Computed values

| Formula | Space group | Theory | Theoretical density [g/cc] | Decomposition energy (negative if stable) [meV per atom] | Cohesive energy E_c [eV/atom] | DOS(E_F) [per eV per atom] |
|---|---|---|---|---|---|---|
| cubic Au2Pb | Fd-3m, #227 | r2SCAN | 15.35 | 14 | 3.28 | 0.18 |